First-principles data

r²SCAN+rVV10 predicts that SnGe4Si11 [F-43m] has a conventional cell volume of 1368 Å³, a number of formula units Z of 4 and a volume per atom of 21.37 Å³.
GGA-PBE gives Mn$_{5}$B$_{2}$P [#140] a volume of the conventional unit cell of 311.0 Å³ and a number of formula units Z of 4.
r²SCAN predicts that HfIr$_{12}$In$_{3}$B$_{2}$ [#115] has a unit cell volume (18 atoms) of 262.3 Å³.
r²SCAN predicts that hafnium lead carbide MAX phase has a cell volume of 143.6 Å³ and a number of formula units Z of 2.
r²SCAN gives RbAgZnO2 [I4mm] a unit-cell volume (10 atoms) of 186.5 Å³.
GGA-PBEsol predicts that K$_{6}$B$_{2}$SbAsP$_{2}$ [#1] has a unit cell volume of 367.4 Å³, a number of atoms in the cell of 12 and a volume per atom of 30.61 Å³.
r²SCAN gives Y$_{2}$Cu$_{2}$In [#71] a cell volume V of 211.1 Å³ and a number of formula units Z of 2.
GGA-PBE predicts that ScTaO4 [P-4m2] has a unit-cell volume of 64.81 Å³ and a number of formula units Z of 1.
PET-OMat-S (machine-learned potential) predicts that Pd$_{4}$GeSi$_{3}$ [#6] has a cell volume of 123.7 Å³ and a number of formula units Z of 1.
r²SCAN predicts that Ag$_{4}$Au$_{2}$TaNbSe$_{4}$S$_{4}$ [#25] has a volume of the unit cell (16 atoms) of 450.7 Å³.
r²SCAN gives Lu$_{2}$Mo$_{3}$O$_{12}$ (lutetium molybdate) [#15] a unit cell volume of 876.5 Å³, a number of atoms in the cell of 68 and a volume per atom of 12.89 Å³.
PET-OMat-S (machine-learned potential) predicts that wurtzite cadmium(II) selenide [#186] has a unit cell volume of 119.6 Å³ and a number of atoms in the cell of 4.